Calculated properties

[r2SCAN+SOC] ordered Mg0.5Zn0.5Rh (Fm-3m, No. 225): cell volume V = 223.0 Å³, number of atoms in the cell = 16
[r2SCAN+rVV10] Ti5Si3 (P63/mcm): volume of the conventional unit cell (16 atoms) = 243.8 Å³